DFT results

With PBEsol with the coupling to phonons, we obtain for LiZn2SnO4 (I-42m) a γ of 7.91 mJ/(mol K²).